First-principles data

- cubic Ti4CoNi (F-43m): r²SCAN NN Ti–Co separation 2.42 Å, NN Ti–Ni separation 2.56 Å
- triclinic KCuFeBr5 (P1): r2SCAN+U+rVV10 NN Fe–Br separation 2.40 Å, NN Cu–Br separation 2.42 Å, NN K–Br separation 3.28 Å
- tetragonal Sr2ScAg3Sb4 (P-4m2): r2SCAN+rVV10 NN Ag–Sb separation 2.70 Å, NN Sc–Sb separation 2.88 Å, NN Sr–Ag separation 3.56 Å
- monoclinic Hf2TiNi3PdAs4 (Pm): r²SCAN NN Ni–As separation 2.34 Å, NN Pd–As separation 2.49 Å, NN Ti–As separation 2.50 Å, NN Hf–As separation 2.70 Å
- Mg3PN (P4/mbm): r²SCAN NN Mg–N separation 2.09 Å, NN Mg–P separation 2.70 Å
- Ba15Sr4Ca (P4/mmm): r²SCAN first-neighbor distance r(Ba–Ba) 4.26 Å, NN Ba–Ca separation 4.26 Å, NN Ba–Sr separation 4.32 Å
- hexagonal ZrPt2Zn3 (P6/mmm): r²SCAN first-neighbor distance r(Zn–Zn) 2.53 Å, NN Pt–Zn separation 2.61 Å, NN Zr–Pt separation 2.93 Å
- rhombohedral CsRb2Ga3F12 (R-3m): r²SCAN NN Ga–F separation 1.82 Å, NN Rb–F separation 2.79 Å, NN Cs–F separation 2.88 Å
- tetragonal Y2IrAgC (P4/mmm): r²SCAN NN Ir–C separation 1.92 Å, NN Y–C separation 2.51 Å, NN Y–Ag separation 3.16 Å
- K3Mo2Br9 (P63/m): r2SCAN+U+rVV10 NN Mo–Br separation 2.56 Å, NN K–Br separation 3.33 Å
- orthorhombic YRh (Cmcm): r²SCAN first-neighbor distance r(Rh–Rh) 2.74 Å, NN Y–Rh separation 2.89 Å
- cubic ZnGaSn (F-43m): r²SCAN NN Zn–Ga separation 2.75 Å, NN Zn–Sn separation 2.75 Å
- monoclinic Ca4TbO(BO3)3 (Cm): r²SCAN NN B–O separation 1.37 Å, NN Tb–O separation 2.23 Å, NN Ca–O separation 2.31 Å
- Dy2AuAl6Si4 (R-3m): r²SCAN NN Al–Si separation 2.50 Å, NN Au–Al separation 2.55 Å, NN Dy–Si separation 2.95 Å
- orthorhombic YSc4Zr (Amm2): r²SCAN first-neighbor distance r(Sc–Sc) 3.21 Å, NN Sc–Zr separation 3.23 Å, NN Y–Sc separation 3.32 Å
- hexagonal HfNb3S6 (P6322): r²SCAN NN Nb–S separation 2.49 Å, NN Hf–S separation 2.54 Å
- tetragonal ZrIn2Al (I4/mmm): r²SCAN first-neighbor distance r(In–In) 2.93 Å, NN Zr–Al separation 2.93 Å
- CaZn3(CO3)4 (R32): r²SCAN NN C–O separation 1.28 Å, NN Zn–O separation 2.04 Å, NN Ca–O separation 2.38 Å
- monoclinic Ca4Te3I2 (C2/m): r2SCAN+rVV10 NN Ca–Te separation 3.08 Å, NN Ca–I separation 3.20 Å
- Er3Ni19B10 (C2/m): r²SCAN first-neighbor distance r(B–B) 1.80 Å, NN Ni–B separation 2.02 Å, NN Er–Ni separation 2.74 Å, NN Er–B separation 2.75 Å
- La2AgIn7 (P4mm): r²SCAN NN Ag–In separation 2.62 Å, first-neighbor distance r(In–In) 2.72 Å, NN La–In separation 3.56 Å
- hexagonal V12P7 (P-6): r²SCAN NN V–P separation 2.32 Å
- Cs3HSe2O8 (C2/c): r²SCAN NN H–O separation 1.21 Å, NN Se–O separation 1.63 Å, NN Cs–O separation 3.04 Å
- orthorhombic Cr5Si (Cmmm): r²SCAN first-neighbor distance r(Cr–Cr) 2.48 Å, NN Cr–Si separation 2.52 Å
- BaSnS2 (Pmc21): r2SCAN+rVV10 NN Sn–S separation 2.47 Å, NN Ba–S separation 3.14 Å
- IrPt5 (Cmmm): r²SCAN NN Ir–Pt separation 2.75 Å, first-neighbor distance r(Pt–Pt) 2.75 Å
- Mg(VO)2(PO4)2 (C2/m): r2SCAN+U NN P–O separation 1.50 Å, NN V–O separation 1.60 Å, NN Mg–O separation 2.03 Å
- Li4CrO4 (Cmcm): r2SCAN+U NN Cr–O separation 1.78 Å, NN Li–O separation 1.90 Å
- orthorhombic WFe2B (Cmcm): r²SCAN NN Fe–B separation 2.12 Å, NN W–B separation 2.35 Å
- La2ZnAl3 (P63/mmc): r²SCAN NN Zn–Al separation 2.84 Å, first-neighbor distance r(La–La) 3.10 Å
- monoclinic PdTeO4 (C2/c): r²SCAN NN Te–O separation 1.87 Å, NN Pd–O separation 1.99 Å
- orthorhombic V2CoPt6 (Fmmm): r²SCAN NN V–Pt separation 2.62 Å, NN Co–Pt separation 2.64 Å